DFT results

According to B3PW91, FrMgI3 (P63/mmc) has a volume of the conventional unit cell (10 atoms) of 444.2 Å³.

At the MACE-MPA-0 (machine-learned potential) level, Cu2 O1 Se1 (C2) (remark: doubtful) shows a unit cell volume of 122.9 Å³, a number of formula units Z of 2 and a volume per atom of 15.36 Å³.